First-principles data

crystal	space group	case	functional	result
triclinic MgGe2O5	P-1, No. 2	(100)-oriented surface, top layer O, then Mg	r²SCAN	position of filled surface states above the valence band edge 0.56 eV; direction-averaged surface stress (tensile positive) 1.5 N/m
InSbTe3	R3m	-	HSE	high-frequency dielectric constant 21.6; optical index n 4.64; optical anisotropy Δn 0.731; sub-gap reflectivity R 0.417; αel 33.5 Å³ per formula unit
orthorhombic Y(CN2)F	Cmcm, No. 63	-	r²SCAN	shear modulus G 54.0 GPa; Young's modulus of elasticity 135 GPa; ν 0.25; density 4.17 g/cm³; bulk modulus of elasticity 85.8 GPa; Ranganathan–Ostoja-Starzewski anisotropy index 0.47
monoclinic Pb2O3	P2_1/c, No. 14	4f7/2 core orbital of lead	HSE	binding energy with respect to the top of the valence band 134.72 eV
tetragonal La2PtCuAs2O2	P-4m2, No. 115	-	r²SCAN	minimum lanthanum–oxygen bond distance d_min 2.40 Å; minimum copper–arsenic bond distance d_min 2.46 Å; minimum platinum–arsenic bond distance d_min 2.46 Å
monoclinic ordered Ba0.5Sr0.25Ca0.25Te	P2/m, No. 10	-	r2SCAN+rVV10	phonon contribution to the Helmholtz free energy (T = 50 K) 16 meV per atom; phonon contribution to the Helmholtz free energy (T = 100 K) 9 meV per atom; phonon contribution to the Helmholtz free energy (T = 200 K) -22 meV per atom; phonon contribution to the Helmholtz free energy (T = 298 K) -65 meV per atom; phonon contribution to the Helmholtz free energy (T = 600 K) -239 meV per atom; phonon contribution to the Helmholtz free energy (T = 1000 K) -532 meV per atom
cubic Ta4GaTe4Se4	F-43m, No. 216	-	r²SCAN	density of states N(E) averaged over approximately EF ± 0.4 eV 0.588 states/eV per atom
orthorhombic Rb4CuCdSnSb	Pmma, No. 51	-	r²SCAN	formation energy -0.33 eV per atom